With DFT (r2SCAN), we obtain for the barium–palladium anti-site defect pair in hexagonal BaPd5 (P6/mmm) (charge: 0) a formation energy of a close antisite pair of 3.29 eV.
With DFT (r2SCAN), we obtain for the hafnium–titanium anti-site defect pair in cubic HfTi7N8 (Fm-3m) (charge: 0) a formation energy of a close antisite pair of -0.12 eV.